Calculated properties

Formula, Space group, System, Method, Result
monoclinic La3AsO3, "C2/m, monoclinic", -, r2SCAN, occupation n_4p per As atom 4.0; occupied As 4p band centre relative to the VBM -1.37 eV; occupation n_2p per O atom 4.7; occupied O 2p band centre relative to the VBM -4.21 eV
rhombohedral Ta3Fe8Pt, "R3m, rhombohedral", -, r2SCAN with spin–orbit coupling, Pt orbital moment for magnetization along the c axis 0.084 μB; orbital contribution to the Pt magnetic moment with spins oriented along the a axis 0.095 μB
monoclinic Rh3ReAs4, "Pm, monoclinic", under biaxial strain of -1% in the (001) plane, r2SCAN+SOC, DOS within ~0.2 eV of EF 0.461 states/eV per atom
monoclinic PtVSbS6, "P2/m, monoclinic", -, r2SCAN+rVV10, E_f -0.58 eV/atom